| Formula | Symmetry | Method | Result |
|---|---|---|---|
| CaHf2TaHg2 | P4/mmm | r2SCAN | cell volume 132.6 Å³; number of atoms in the cell 6 |
| Ga2TeS2 | I41md | r²SCAN+rVV10 | cell volume 508.6 Å³; number of atoms in the cell 20; volume per atom 25.43 Å³ |
| CaMg2P2O8 | P-3 | PBEsol | cell volume 174.3 Å³; number of formula units Z 1 |
| TiRu4Al3 | Cmcm | MACE-MPA-0 (machine-learned potential) | cell volume 446.0 Å³; number of formula units Z 4 |
| Hf2SnPtSe8 | P2/m | r²SCAN+D3(BJ) | cell volume 297.4 Å³; number of formula units Z 1 |
| GaBPSb | P3m1 | PET-MAD-S 1.6 (machine-learned potential) | cell volume 76.65 Å³; number of atoms in the cell 4 |
| HfZrTa2Si2 | Fmm2 | PET-MAD-S 1.6 (machine-learned potential) | cell volume 415.4 Å³; number of formula units Z 4 |
| Ni2AuIn2 | P3m1 | r²SCAN+rVV10 | cell volume (5 atoms) 83.05 Å³; volume per atom 16.61 Å³ |
| K4CrPu3S8 | R-3m | r²SCAN+rVV10 | cell volume (hexagonal axes) 1209 Å³; number of atoms in the cell 48 |
| ordered Hf0.4Zr0.6Ge | R-3m | PBEsol | cell volume (hexagonal axes) 588.6 Å³; number of atoms in the cell 30 |
| Pb2SSe | Pmm2 | SevenNet-0 (machine-learned potential) | cell volume 114.8 Å³; number of formula units Z 1; volume per atom 28.70 Å³ |
| A15 Zr3Au | Pm-3n | PET-OMat-S (machine-learned potential) | cell volume 169.3 Å³; number of atoms in the cell 8 |
| Nb2Ti3N5 | P-6m2 | PET-OMat-S (machine-learned potential) | cell volume (Z = 1) 103.7 Å³ |
| NaSi2BO6 | I-4 | r2SCAN | cell volume (Z = 4) 468.8 Å³ |
| rock-salt indium(III) nitride | - | PBE | cell volume 104.6 Å³; number of atoms in the cell 8 |
| NaSr2InI4Br2 | P1 | MACE-MPA-0 (machine-learned potential) | cell volume 436.7 Å³; number of atoms in the cell 10 |